DFT results

formula  space group  functional  remark  magnetic moment [μB/formula unit]
tetragonal MnNiAl$_{2}$  P4/mmm  r2SCAN  -  2.8
hexagonal NaHf$_{3}$N$_{4}$  P6$_{3}$/mmc  PBEsol  -  0.00
triclinic Li$_{11}$Ti$_{5}$O$_{16}$  P$\bar{1}$  r2SCAN  the magnetic order is undecided  1.00
MgCu2-type GdAl$_{2}$  -  PBEsol  -  7.39
CsCuAl2S4  Ima2  r2SCAN  -  0.00
tetragonal U$_{2}$Pt$_{2}$Sn  P4/mbm  r2SCAN  other calculations of this phase find no net moment  4.83
tetragonal Pd$_{4}$AuO$_{5}$  P4$_{2}$/m  r2SCAN  -  0.00
tetragonal YTi$_{2}$Ga$_{4}$  I4/mmm  r²SCAN+rVV10  -  0.00